Calculated properties

DFT (r2SCAN) gives BeHfSi (P6₃/mmc) a ρ × λ (worst axis) of 41.5 ×10⁻¹⁶ Ω m². DFT (r2SCAN) predicts that In₃Ni₂Y₂ (C2/m) has a ρ × λ (worst axis) of 16.8 ×10⁻¹⁶ Ω m². DFT (r2SCAN) predicts that InRu₅Y₆ (Cmmm) has a ρ × λ (worst axis) of 23.9 ×10⁻¹⁶ Ω m². DFT (r2SCAN) predicts that Hf₆ZnN₃ (P2₁/m) has a ρ × λ (worst axis) of 41.0 ×10⁻¹⁶ Ω m². DFT (r2SCAN) gives AlFeZr (Amm2) a ρ × λ (worst axis) of 26.2 ×10⁻¹⁶ Ω m² and a transport spin polarization of 3 %. DFT (r2SCAN) gives MgZr4Pd5 (P4/mmm) a ρ × λ (worst axis) of 13.5 ×10⁻¹⁶ Ω m². DFT (r2SCAN) gives Ni2Al2Si (P-3m1) a ρ × λ (worst axis) of 28.2 ×10⁻¹⁶ Ω m². DFT (r2SCAN) predicts that Li3MgHg2 (P-3m1) has a ρ × λ (worst axis) of 16.8 ×10⁻¹⁶ Ω m². r2SCAN+rVV10 gives Sr₈As₂P₃ (Cmmm) a ρ × λ (worst axis) of 115 ×10⁻¹⁶ Ω m² and a transport spin polarization of 52 %. DFT (r2SCAN) gives Zr₂Mg (Cmcm) a ρ × λ (worst axis) of 47.6 ×10⁻¹⁶ Ω m². DFT (r2SCAN) gives IrRhNiTa (Pmmm) a ρ × λ (worst axis) of 21.7 ×10⁻¹⁶ Ω m² and a transport spin polarization of -30 %. DFT (r2SCAN) predicts that ScPd2InGa2 (P-3m1) has a ρ × λ (worst axis) of 11.0 ×10⁻¹⁶ Ω m². DFT (r2SCAN) predicts that Ti5Bi (P-62m) has a ρ × λ (worst axis) of 28.7 ×10⁻¹⁶ Ω m² and a transport spin polarization of 4 %. DFT (r2SCAN) predicts that Ba8RhAgAu2 (P2/m) has a ρ × λ (worst axis) of 50.0 ×10⁻¹⁶ Ω m². DFT (r2SCAN) predicts that AlTa₂Zr (P4mm) has a ρ × λ (worst axis) of 16.6 ×10⁻¹⁶ Ω m². DFT (r2SCAN) gives AlTa₃N (Cmcm) a ρ × λ (worst axis) of 21.4 ×10⁻¹⁶ Ω m².